Simulation summary

CrFe2Rh [I4/mmm]; GGA-PBEsol (remark: doubtful); unit cell volume (Z = 2): 94.45 Å³
B1 MgSe; PET-OMAD-S (machine-learned potential); unit cell volume (8 atoms): 161.6 Å³; volume per atom: 20.20 Å³
SrAuSi3 [I4mm]; optB88-vdW; volume of the conventional unit cell (Z = 2): 198.7 Å³
InAl2GaAsPSb2 [Cm]; SevenNet-l3i5 (machine-learned potential); volume of the conventional unit cell (16 atoms): 438.7 Å³
FeSO4 [Pnma]; BEEF-vdW; conventional cell volume (24 atoms): 301.2 Å³
Zn3SnSe4 [I-42m]; PET-OMAD-S (machine-learned potential); unit cell volume (Z = 2): 409.2 Å³
Li2PdSb [F-43m]; r²SCAN; unit cell volume: 255.2 Å³; number of formula units Z: 4
Ca2CoNiSi6 [Amm2]; r²SCAN; cell volume (Z = 2): 333.2 Å³; volume per atom: 16.66 Å³
AgCuAl3 [Cm]; LDA; unit cell volume: 147.6 Å³; number of atoms in the cell: 10
Mg2CdZn2S5 [I-4m2]; GGA-PBEsol; cell volume V (20 atoms): 431.1 Å³; volume per atom: 21.55 Å³
Si8P7N [Cm]; vdW-DF2; unit cell volume (Z = 2): 669.8 Å³
SiGe2 [C2221]; r²SCAN; unit cell volume: 479.2 Å³; number of formula units Z: 8
AgSn [R-3m]; PET-OMat-S (machine-learned potential); unit cell volume (hexagonal axes): 136.7 Å³; number of formula units Z: 3
Hf3NbAl12 [Im-3m]; r²SCAN; unit cell volume (32 atoms): 526.0 Å³
W2ReO9 [P4/mmm]; GGA-PBEsol; volume of the conventional unit cell (Z = 1): 163.9 Å³
Sc6TaNbO2 [Fm-3m]; SevenNet-0 (machine-learned potential); unit cell volume: 715.6 Å³; number of formula units Z: 4